Calculated properties

1. Zr₈AgAl₂Pb₄N₄ (space group Pm, #6), Heᵢ defect: DFT-r2SCAN binding energy E_b of one inserted He atom -0.43 eV, lattice volume expansion due to a single helium interstitial 6.8 Å3, net cell magnetic moment change ΔM for one added He atom 0.00 μ_B